| Compound | Symmetry | Theory | Result |
|---|---|---|---|
| Ca2SrSe3 | P-3m1 | r2SCAN+rVV10 | per-axis rms displacement of Sr atoms from equilibrium at 0 K 0.042 Å; per-axis rms displacement of Ca atoms from equilibrium at 0 K 0.052 Å; per-axis rms displacement of Se atoms from equilibrium at 0 K 0.043 Å |
| Ca2ZnMoO6 | P21/c | r²SCAN | per-axis rms displacement of Ca atoms from equilibrium at 0 K 0.049 Å; per-axis rms displacement of Zn atoms from equilibrium at 0 K 0.042 Å; per-axis rms displacement of Mo atoms from equilibrium at 0 K 0.032 Å; per-axis rms displacement of O atoms from equilibrium at 0 K 0.057 Å |